Calculated properties

anti-bixbyite triberyllium dinitride, (111) face, terminated by 3 Be over 3 Be and 6 Be / DFT-r2SCAN / calculated gap at face 3.61 eV
BT2 [C2/m], (001) face, terminated by half a layer of Ba over O / DFT-r2SCAN / calculated gap at face 2.29 eV
Na2Ir(OH)6 [P-1], (010) face, terminated by H over O / r2SCAN+rVV10 / calculated gap at face 0.58 eV
YCu2O4 [C2/c], (110) face, terminated by half a layer of Cu over YO / DFT-r2SCAN / calculated gap at face 0.00 eV
TlLuSe2 [R-3m], (01-12) surface, ending in Se over TlLu / r2SCAN+rVV10 / calculated gap at face 1.20 eV
C18H20N4NiO6 [P-1], (1-10) face, terminated by H (out of H2O) over H, half a layer of C, C, H (out of CH), C, H, C (out of CH), H, half a layer of C, CO, H, HO (out of H2O) and N / r2SCAN+rVV10 / calculated gap at face 3.11 eV
Zn3BeSe4 [I-42m], (001) face, terminated by half a layer of Zn over 2 Se / DFT-r2SCAN / calculated gap at face 2.47 eV
La3NiInS7 [P6_3], (10-10) face, terminated by S over S and La / DFT-r2SCAN / calculated gap at face 1.25 eV
NaPrTiO4 [P4/nmm], (100) surface, ending in NaPrTiO4 over NaPrTiO4 / DFT-r2SCAN (remark: 4f levels left out) / calculated gap at face 3.03 eV
Ca3Fe2O5Cl2 [I4/mmm], (103) face, terminated by half a layer of Ca over Cl / r2SCAN+U+rVV10 / calculated gap at face 2.01 eV